Computed values

When Ba3InN (C2/m) is calculated with r2SCAN+rVV10, the total spin moment is 0.00 μB/formula unit. When Th2Pd (I4/mcm) is calculated with r2SCAN+rVV10, the total magnetic moment per formula unit is 0.00 μB.